Simulation summary

## La₃YCo₂ [No. 12]
r²SCAN results
ρ × λ (worst axis): 30.8 ×10⁻¹⁶ Ω m²
current spin polarization: 15 %

## Ta₅Rh [No. 123]
r²SCAN results
frequency of the lowest Γ-point optical mode (negative values denote imaginary frequencies): 72.22 cm-1

## Hf₂Mn₃Si [No. 194]
r²SCAN results
magnetisation μ0M: 0.19 T
spin polarisation P(EF): 2 %

## Y₅In₂Si [No. 55]
r²SCAN results
spectral reflectance R(λ) at 450 nm: 42 %
spectral reflectance R(λ) at 550 nm: 46 %
spectral reflectance R(λ) at 633 nm: 52 %
spectral reflectance R(λ) at 650 nm: 53 %

## Ba₂LaTaO₆ [No. 25]
MS2 results
volume: 18 Å^3/atom

## BaSrSn₃ [No. 63]
r²SCAN results
formation energy from the elements: -0.7 eV/atom

## Cs3Au2Br [P4/mmm]
r²SCAN results
calculated minimum direct band gap with spin-orbit coupling: 2.21 eV

## 1T-SnSeS
r²SCAN and r²SCAN+rVV10 results
maximum Pockels coefficient r_max: 1.64 pm/V
(n³r)_max: 39.2 pm/V
highest n³r normalized by the relative permittivity in the field direction: 3.02 pm/V

## Ta₂Ni₄Al₃Ga₃ [No. 139]
MACE-MPA-0 (machine-learned potential) results
volume: 14 Å^3/atom

## CoGa₄Al [No. 140]
r²SCAN results
formation energy from the elements: -0.1 eV/atom

## HgGa₂Se₂ [No. 166]
HSE06 + spin-orbit coupling results
Seebeck tensor component Saa at 900 K without doping: -815 uV/K
c-axis Seebeck coefficient αc (undoped, T = 900 K): 338 uV/K

## MgAg₂SiTe₄ [No. 82]
PET-MAD-S 1.6 (machine-learned potential) results
frequency of the lowest Γ-point optical mode (negative values denote imaginary frequencies): 30.67 cm-1

## ZnPd₂PtO₆ [No. 65]
r²SCAN + spin-orbit coupling results
remark: The undoped crystal's own electrons and holes change the coefficient by 10 μV/K or more up to 10²⁰ per cm³ at 300 K, up to 10²¹ at 600 K and up to 10²¹ at 900 K, and the second set's often at heavier doping and lower temperature too. Those values hang on the overlap, and on giving electrons and holes the same relaxation time. r2SCAN can close a real gap
c-axis Seebeck coefficient αc (undoped, T = 300 K): 200 uV/K
c-axis Seebeck coefficient αc (undoped, T = 600 K): 163 uV/K
c-axis Seebeck coefficient αc (undoped, T = 900 K): 134 uV/K

## LaMgNiSn₂ [No. 129]
r²SCAN results
modulus of rigidity (G): 40.9 GPa
E: 103 GPa
Poisson's ratio σ: 0.26
density: 6.59 g cm⁻³
K: 73.0 GPa
AU: 0.27

## TaNiPd₂ [No. 59]
r²SCAN results
NN Ta–Ni separation: 2.64 angstrom
NN Ta–Pd separation: 2.66 angstrom

## sinoite (disilicon dinitride oxide), Sc at the Si position
r²SCAN with HSE06 band edges results
remark: further charges may be stable
emission bandwidth at room temperature for electron capture by a center of charge 0: 0.74 eV

## CaZn₂GaAl [No. 44], lattice fixed to that of LaZn₂GaAl
GGA-PBEsol results
near-Fermi-level density of states (DOS, window half-width ≈ 0.2 eV): 0.321 states/eV per atom
isotropically averaged Drude plasma energy: 5.982 eV
direction-averaged resistivity scaling figure of merit (ρ0λ): 12.93 10⁻¹⁶ Ω m²

## beta-gold monoselenide, conduction-band electrons
r²SCAN + spin-orbit coupling results
remark: The undoped crystal's own electrons and holes change the coefficient by 10 μV/K or more up to 10²⁰ per cm³ at 300 K, up to 10²⁰ at 600 K and up to 10²⁰ at 900 K, and the second set's often at heavier doping and lower temperature too. Those values hang on the overlap, and on giving electrons and holes the same relaxation time. r2SCAN can close a real gap. HSE06 gives these bands a gap of 0.15 eV
thermoelectric power (TEP) at room temperature with doping of 1e+18 per cubic centimetre: -26 uV/K
thermoelectric power (TEP) at room temperature with doping of 1e+19 per cubic centimetre: -35 uV/K
thermoelectric power (TEP) at room temperature with doping of 1e+20 per cubic centimetre: -67 uV/K
thermoelectric power (TEP) at room temperature with doping of 1e+21 per cubic centimetre: -19 uV/K

## TlOsF₆ [No. 166]
r²SCAN results
mean atomic spin moment of osmium including its induced spin density: 3 μ_B

## CrCuSi₂Te₆ [No. 146]
HSE06+D3(BJ) results
volume: 25 Å^3/atom

## Y₃Sc₂Sn₃ [No. 193], Sn-119 Mossbauer data
r²SCAN results
Sn isomer shift δ (vs. CaSnO₃ or SnO₂): 1.78 mm/s
Mössbauer quadrupole splitting of tin: -0.97 mm/s
main component Vzz of the EFG tensor at Sn: 11.1 ×10²¹ V/m²
asymmetry parameter of the electric field gradient at Sn: 0.55

## LaCu₃Mn₄O₁₂ [No. 204]
r²SCAN+U results
volume: 10 Å^3/atom

## Ca₃Lu₄O₉ [No. 146]
r²SCAN results
constant-volume specific heat capacity at 298 K: 0.342 J/(g K)

## zinc-blende gallium(III) arsenide [No. 216], Zn at the Ga position
r²SCAN with HSE06 band edges results
(0/-1) defect level above the top of the valence band: 0.03 eV
(0/-1) defect level below the bottom of the conduction band: 1.32 eV
lab value: GaAs (zincblende, F-43m): defect level above the valence band 0.0307 eV (for Zn, acceptor), defect level above the valence band 0.029 eV (for Zn, acceptor)

## NbSn₃S₅Se₃ [No. 8], pressurized to 1 GPa
r²SCAN results
volume: 24 Å^3/atom

## CrSnF₄ [No. 15]
r²SCAN+U results
hole band mass in a direction inclined at 13° to [001]: 2.5 m_0
b-axis hole effective mass: 7.0 m_0
valence-band hole effective mass at an angle of 13° to the reciprocal axis a*: 11 m_0

## TiMoHfO₉ [No. 99]
r²SCAN+rVV10 results
magnetic moment: 0.3 μB/atom

## Rb₆I₃Br₂Cl [No. 12]
r²SCAN+rVV10 results
magnitude of the Cl quadrupole coupling constant: 1.22 MHz
position of the highest-frequency peak in the chlorine NQR spectrum: 0.664 MHz

## tetragonal YPO₄(110) deposited on cubic CoCr₂O₄(111)
r²SCAN+rVV10 results
W_sep: 1.17 J/m²
shortest distance across the interface: 1.93 angstrom
interface dipole potential: 0.171 eV

## cubic BaF₂(111) deposited on rhombohedral RbPrSe₂(0001)
r²SCAN+rVV10 results
W_sep: 0.269 J/m²
shortest distance across the interface: 2.97 angstrom
interface dipole potential: 1.10 eV

## cubic Si(110) deposited on antiperovskite K₃AuO(110)
r²SCAN+rVV10 results
W_sep: 0.815 J/m²
shortest distance across the interface: 2.38 angstrom
interface dipole potential: 3.54 eV

## Cs₅NpO₅ [No. 12]
r²SCAN+U results
number of electrons in occupied 2p states per O atom: 4.8
occupied O 2p band center relative to the Fermi level: -3.64 eV